crystal, space group, functional, result
NbRh6Ir2 intermetallic, "C2/m, No. 12", DFT-r2SCAN, Nb 4d PDOS at EF (states/eV/Nb atom) 0.49; Rh 4d PDOS at EF (states/eV/Rh atom) 1.01; Ir 5d PDOS at EF (states/eV/Ir atom) 1.10
LuIrSi, Pnma, DFT-r2SCAN, Lu 5d PDOS at EF (states/eV/Lu atom) 0.33; Lu 4f PDOS at EF (states/eV/Lu atom) 0.003; Ir 5d PDOS at EF (states/eV/Ir atom) 0.25; Si 3p PDOS at EF (states/eV/Si atom) 0.17
lanthanum rhodium silicide (La3RhSi2), "Pnma, No. 62", DFT-r2SCAN, La 5d PDOS at EF (states/eV/La atom) 0.24; La 4f PDOS at EF (states/eV/La atom) 0.031; Rh 4d PDOS at EF (states/eV/Rh atom) 0.13; Si 3p PDOS at EF (states/eV/Si atom) 0.13
RhPt8, I4/mmm, DFT-r2SCAN, Rh 4d PDOS at EF (states/eV/Rh atom) 1.78; Pt 5d PDOS at EF (states/eV/Pt atom) 1.06
manganese nickel germanide (Mn3Ni4Ge4), "Immm, No. 71", DFT-r2SCAN, Mn 3d PDOS at EF (states/eV/Mn atom) 0.48; Ni 3d PDOS at EF (states/eV/Ni atom) 0.46; Ge 4s PDOS at EF (states/eV/Ge atom) 0.043; Ge 4p PDOS at EF (states/eV/Ge atom) 0.28
bismuth titanium selenide (BiTiSe2), "P2/c, No. 13", DFT-r2SCAN, Bi 6s PDOS at EF (states/eV/Bi atom) 0.027; Bi 6p PDOS at EF (states/eV/Bi atom) 0.57; Ti 3d PDOS at EF (states/eV/Ti atom) 1.13; Se 4p PDOS at EF (states/eV/Se atom) 0.096
La4InSbN, "Cmcm, No. 63", r2SCAN+rVV10, N 2p PDOS at EF (states/eV/N atom) 0.062
Ce2IrIn8, P4/mmm, DFT-r2SCAN, Ce 5d PDOS at EF (states/eV/Ce atom) 0.44; Ce 4f PDOS at EF (states/eV/Ce atom) 0.83; Ir 5d PDOS at EF (states/eV/Ir atom) 0.34; In 5s PDOS at EF (states/eV/In atom) 0.056; In 5p PDOS at EF (states/eV/In atom) 0.22
Sr3Ni4In4 intermetallic, "I-43m, No. 217", DFT-r2SCAN, Sr 4d PDOS at EF (states/eV/Sr atom) 0.36; Ni 3d PDOS at EF (states/eV/Ni atom) 0.62; In 5s PDOS at EF (states/eV/In atom) 0.060; In 5p PDOS at EF (states/eV/In atom) 0.50
potassium sodium iridium oxide (K3Na2IrO6), "C2/m, No. 12", DFT-r2SCAN, Ir 5d PDOS at EF (states/eV/Ir atom) 2.20; O 2p PDOS at EF (states/eV/O atom) 0.68
Pd5Cu2Au intermetallic, "Immm, No. 71", DFT-r2SCAN, Pd 4d PDOS at EF (states/eV/Pd atom) 1.17; Cu 3d PDOS at EF (states/eV/Cu atom) 0.22; Au 5d PDOS at EF (states/eV/Au atom) 0.078
La2Ni4Sb3P, P-4m2, DFT-r2SCAN, La 5d PDOS at EF (states/eV/La atom) 0.31; La 4f PDOS at EF (states/eV/La atom) 0.076; Ni 3d PDOS at EF (states/eV/Ni atom) 0.44; Sb 5s PDOS at EF (states/eV/Sb atom) 0.020; Sb 5p PDOS at EF (states/eV/Sb atom) 0.25; P 3p PDOS at EF (states/eV/P atom) 0.20
YPdAl3 intermetallic, "P2_1/m, No. 11", DFT-r2SCAN, Y 4d PDOS at EF (states/eV/Y atom) 0.68; Pd 4d PDOS at EF (states/eV/Pd atom) 0.14; Al 3p PDOS at EF (states/eV/Al atom) 0.25
SrRhPdSn2 intermetallic, "P4/nmm, No. 129", DFT-r2SCAN, Sr 4d PDOS at EF (states/eV/Sr atom) 0.35; Rh 4d PDOS at EF (states/eV/Rh atom) 0.31; Pd 4d PDOS at EF (states/eV/Pd atom) 0.23; Sn 5s PDOS at EF (states/eV/Sn atom) 0.054; Sn 5p PDOS at EF (states/eV/Sn atom) 0.40
Ni2Rh3Pt8, P-1, DFT-r2SCAN, Ni 3d PDOS at EF (states/eV/Ni atom) 1.18; Rh 4d PDOS at EF (states/eV/Rh atom) 1.52; Pt 5d PDOS at EF (states/eV/Pt atom) 1.03
Sc8Ru2Ga intermetallic, "Imm2, No. 44", DFT-r2SCAN, Sc 3d PDOS at EF (states/eV/Sc atom) 0.71; Ru 4d PDOS at EF (states/eV/Ru atom) 0.25; Ga 4s PDOS at EF (states/eV/Ga atom) 0.018; Ga 4p PDOS at EF (states/eV/Ga atom) 0.15